According to r²SCAN+rVV10 with HSE06 band edges, a hexagonal LaSeF(0001)/monoclinic V2O5(001) junction has a VBO (film relative to the substrate) of 2.18 eV and a CBO (film relative to the substrate) of 1.79 eV. At the r²SCAN+rVV10 with HSE06 band edges level, a hexagonal MoSe2(0001)/rhombohedral MoS2(0001) junction shows a VBO (film relative to the substrate) of 0.42 eV and a CBO (film relative to the substrate) of 0.41 eV.